* V6Mo3Cr (P21/m): r2SCAN volume 13.8 Å³ per atom
* cubic Sc₇ZrN₈ (#225): r2SCAN volume 11.4 Å³ per atom